Computed values

1. rankinite (tricalcium disilicate) (Ca3Si2O7): r²SCAN, quasi-harmonic to first order, at constant pressure, with the electrons' part, if any heat capacity at constant pressure at 300 K (r2SCAN) 215 J/(mol K); vs experimental value: heat capacity 51.24 cal/(mol K) (298 K)